Simulation summary

Calculations on BiIn3S6 (space group P21/m) with r²SCAN+rVV10 yield an E_f of -0.67 eV atom⁻¹.